DFT results

1. LiMgRu4Si2 (P4/mmm): r²SCAN unit cell volume (8 atoms) 100.6 Å³
2. BeAuF3 (I212121): r²SCAN unit cell volume (20 atoms) 266.4 Å³